Computed values

Calculations on LaGaOI2 in P4/nmm with rev-vdW-DF2 yield a unit-cell volume (10 atoms) of 286.8 Å³. Calculations on InGaCrAlO₆ in R3, rhombohedral with PBEsol yield a unit cell volume (hexagonal axes, 30 atoms) of 300.0 Å³ and a volume per atom of 9.999 Å³. Calculations on Hf₂Zn₂Ga in Cmmm, orthorhombic with r²SCAN yield a cell volume (10 atoms) of 170.3 Å³. Calculations on TiNb₂SiGe₅ in C2, monoclinic with PBEsol yield a cell volume V (18 atoms) of 278.3 Å³. Calculations on Ga3AlP3As in Cm with PBEsol yield a unit cell volume (16 atoms) of 332.7 Å³. Calculations on Ni₂Rh₂O₅ in P1, triclinic with r2SCAN+U yield a unit cell volume (Z = 6) of 541.1 Å³ and a volume per atom of 10.02 Å³. With r²SCAN, we obtain for Mn10Ge3Si3 in P-62m a conventional cell volume of 212.5 Å³ and a number of formula units Z of 1. With MACE-MPA-0 (machine-learned potential), we obtain for BaPd₈P₂ in C2/m, monoclinic a unit cell volume of 378.5 Å³ and a number of formula units Z of 2. With PBEsol, we obtain for BaNCOI in Pnma, orthorhombic a cell volume V of 457.4 Å³, a number of atoms in the cell of 20 and a volume per atom of 22.87 Å³. With PBEsol, we obtain for Li₂TaNbO₆ in R3, rhombohedral a unit cell volume (hexagonal axes) of 332.3 Å³ and a number of formula units Z of 3. With optB88-vdW, we obtain for ZrSe₅ in Cmcm, orthorhombic a volume of the conventional unit cell of 654.3 Å³ and a number of formula units Z of 4. With GFN1-xTB (tight binding), we obtain for Ga₄P₃As in P3m1, trigonal a conventional cell volume of 182.9 Å³ and a number of formula units Z of 1. With r2SCAN+rVV10, we obtain for Rb₄AgCl₆ in P4/mnc, tetragonal a cell volume V of 653.6 Å³, a number of formula units Z of 2 and a volume per atom of 29.71 Å³. Calculations on Ag2BeSiTe4 in I-42m with r2SCAN+rVV10 yield a volume of the unit cell of 444.6 Å³ and a number of formula units Z of 2. With r2SCAN+rVV10, we obtain for PtTi₂S₃Se₃ in P3m1, trigonal a cell volume V (9 atoms) of 187.1 Å³. Calculations on PtRuP₈F₂₄ in Amm2, orthorhombic with HSE06+D3 yield a unit cell volume (68 atoms) of 1134 Å³. With vdW-DF3-opt1, we obtain for Si₃Te₄ in R3̄m, rhombohedral a volume of the unit cell (hexagonal axes) of 535.2 Å³, a number of atoms in the cell of 21 and a volume per atom of 25.49 Å³. Calculations on Rb2AuI in R3m with PBEsol yield a volume of the conventional unit cell (hexagonal axes) of 534.9 Å³ and a number of formula units Z of 3. With r2SCAN+U, we obtain for NiSeO₃·H₂O in Ama2, orthorhombic a volume of the conventional unit cell (32 atoms) of 357.4 Å³. Calculations on TiRuGe in P4/nmm with PBEsol yield a volume of the unit cell (6 atoms) of 94.34 Å³ and a volume per atom of 15.72 Å³. Calculations on Sb2Te3 in R-3m with CHGNet 0.3.0+D3(BJ) (machine-learned potential) yield a unit cell volume (hexagonal axes) of 474.2 Å³ and a number of formula units Z of 3. With PBE, we obtain for Fe₃Co₈Si₅ in Pm3̄m, cubic a unit cell volume (16 atoms) of 176.6 Å³. With PET-OMat-S (machine-learned potential), we obtain for Rh₂Pt₃ in I4/mmm, tetragonal a volume of the unit cell of 149.7 Å³, a number of atoms in the cell of 10 and a volume per atom of 14.97 Å³. With SevenNet-l3i5 (machine-learned potential), we obtain for SrCa3O4 in Pm-3m a cell volume V of 121.1 Å³ and a number of atoms in the cell of 8. With PBE0, we obtain for CsCl-type HfRh a unit cell volume (Z = 1) of 34.58 Å³. With MACE-MPA-0 (machine-learned potential), we obtain for orthorhombic CaNbO₃ a unit cell volume of 252.1 Å³ and a number of atoms in the cell of 20. Calculations on Au₃Ag in P6̄m2, hexagonal with PBEsol yield a cell volume (4 atoms) of 67.66 Å³. Calculations on Hf₂GaSi in Pmn2₁, orthorhombic with PBEsol yield a unit cell volume (Z = 2) of 139.4 Å³ and a volume per atom of 17.42 Å³. With GFN1-xTB (tight binding), we obtain for titanium monoxide in P6̄m2, hexagonal a cell volume V (Z = 1) of 20.72 Å³. With LDA, we obtain for C8H10N2O3 in Cc a volume of the unit cell (Z = 4) of 776.2 Å³ and a volume per atom of 8.437 Å³. Calculations on SrCuTeO₆ in P3̄1m, trigonal with BEEF-vdW yield a unit cell volume (Z = 2) of 267.6 Å³. Calculations on Al₂Ti₃O₅ in P1̄, triclinic with r2SCAN+U yield a unit cell volume (60 atoms) of 646.2 Å³.